Calculated properties

formula, symmetry, system, method, result
Sr2Ag3InGe4, P-4m2, -, r2SCAN, distance between the nearest silver and germanium atoms 2.57 angstrom; distance between the nearest indium and germanium atoms 2.76 angstrom; distance between the nearest strontium and silver atoms 3.35 angstrom
SrPt2AlGe, P4/nmm, -, PBEsol, average DOS within approximately ±0.2 eV of the Fermi level 0.618 states/eV per atom
CoRuIr2O8, Cmmm, -, r²SCAN+U, magnetization M 0.00 μ_B/atom
TaMnIrAl, F-43m, +0.75% uniaxial strain along [111], optPBE-vdW, lowest optical phonon frequency at Γ (imaginary shown as negative) 159.1 cm-1